{"formula": "alpha-quartz SiO2", "sg": "P3221", "case": "Hf on Si's site next to S on O's site", "xc": "DFT-HSE06", "remark": "some electrons of Hf_Si–S_O(-2) may be the host's own; the host may rearrange around Hf_Si–S_O(-2)", "pair binding energy (Hf_Si⁻ + S_O⁰ + e⁻ ⇌ (Hf_Si–S_O)²⁻, energy cost of separating the pair) [eV]": 1.53}
{"formula": "C₁₇H₁₁Cl₂CuN₃", "sg": "P1̄, No. 2", "xc": "r²SCAN+rVV10", "V/N [A^3/atom]": 10.4}